DFT results

According to DFT-LDA, La3ScS (space group Pm-3m) has a min. optical phonon freq. at Γ (imag. as negative) of 63.85 cm-1.